DFT results

Calculations on the (11-1) surface of NaOH [P21/m] (ending in O over NaH) with r2SCAN+rVV10 yield a depth of empty surface states below the conduction band minimum of 1.07 eV and a half the trace of the surface stress tensor (tensile positive) of 0.8 N/m.